crystal; space group; functional; remark; result
Ge7Si; Cmm2; MS2; -; "volume of the unit cell 721.6 Å³; number of atoms in the cell 32; volume per atom 22.55 Å³"
cubic V2RuGa; F-43m, no. 216; DFT-r2SCAN; -; volume of the unit cell (16 atoms) 219.2 Å³
VPtSe3Te; Cm; rev-vdW-DF2; -; "volume of the unit cell 263.0 Å³; number of atoms in the cell 12"
rhombohedral CdPbSeTe; R3m, no. 160; DFT-PBEsol; -; "volume of the unit cell (hexagonal axes) 422.4 Å³; number of atoms in the cell 12; volume per atom 35.20 Å³"
trigonal Zr3Se2Te4; P-3m1, no. 164; vdW-DF3-opt1; -; "volume of the unit cell 248.8 Å³; number of formula units Z 1"
RbHgS; I4/mmm; DFT-r2SCAN; -; "volume of the unit cell 501.6 Å³; number of atoms in the cell 12; volume per atom 41.80 Å³"
cubic SrCaAuAg; F-43m, no. 216; MS0; -; "volume of the unit cell 425.7 Å³; number of formula units Z 4"
monoclinic C8H18N2O9; P2/c, no. 13; r²SCAN+rVV10; -; "volume of the unit cell 598.7 Å³; number of formula units Z 2"
orthorhombic AuAg2In; F222, no. 22; DFT-r2SCAN; -; "volume of the unit cell (Z = 4) 293.5 Å³; volume per atom 18.34 Å³"
orthorhombic CrVO5; Pmn21, no. 31; r²SCAN+U; -; "volume of the unit cell 181.7 Å³; number of formula units Z 2"
orthorhombic GaC2N; P2221, no. 17; SevenNet-0 (machine-learned potential); doubtful: it relaxed to a cell whose proportions differ from the given one's by over 8%; "volume of the unit cell 66.17 Å³; number of formula units Z 2"
Ag3In; P63/mmc; DFT-r2SCAN; -; volume of the unit cell (Z = 2) 146.7 Å³